Calculated properties

1. Ca1 Cl6 Mn1 [R-3]: DFT (LDA) volume 21 Å³ per atom
2. cubic BaSnO<sub>3</sub>, barium vacancy (V<sub>Ba</sub>): r²SCAN with HSE06 band edges trap level E<sub>t</sub> − E<sub>v</sub> (−/2−) 0.77 eV, trap depth E<sub>c</sub> − E<sub>t</sub> (−/2−) 1.74 eV
3. a-Mg<sub>70</sub>Ag<sub>15</sub>Cu<sub>15</sub>: DFT (r2SCAN) (remark: a learned potential made the glass; this method failed its lab check) κ<sub>tot</sub>(300 K) 9.56 W/(m K), 300 K electronic heat conductivity λ<sub>e</sub> 9.04 W/(m K), phonon thermal conductivity at room temperature 0.52 W/(m K)
4. GdReH9 [P63/mmc]: hybrid DFT (HSE06) calculated energy band gap 0.6 eV
5. tetragonal ScMgZrAg [P4mm]: DFT (r2SCAN) calculated energy band gap 0.0 eV
6. Ni: vdW-DF3-opt2 shear modulus of a randomly oriented polycrystal 99.5 GPa, isotropic modulus of elasticity E 258 GPa, aggregate Poisson's ratio 0.296, single-crystal elastic constant C11 294 GPa, single-crystal elastic constant C12 169 GPa, single-crystal elastic constant C13 169 GPa; vs observed: shear modulus = 79.3 GPa (cold drawn), Young's modulus = 206 GPa (293 K), Poisson's ratio = 0.3 (annealed), C11 = 245 GPa (single crystal, 300 K), C12 = 150 GPa (fcc, single crystal, 300 K)
7. ZnBeTe2 [Pmn21], holes: r²SCAN + spin-orbit coupling absolute Seebeck coefficient S(T = 300 K) at doping level N = 1e+18 cm⁻³ 403 μV/K, absolute Seebeck coefficient S(T = 300 K) at doping level N = 1e+19 cm⁻³ 223 μV/K, absolute Seebeck coefficient S(T = 300 K) at doping level N = 1e+20 cm⁻³ 98 μV/K, absolute Seebeck coefficient S(T = 300 K) at doping level N = 1e+21 cm⁻³ 26 μV/K
8. trigonal NaTb(SO<sub>4</sub>)<sub>2</sub>·H<sub>2</sub>O [P3<sub>1</sub>21]: DFT (r2SCAN) CBM effective mass 0.56 m0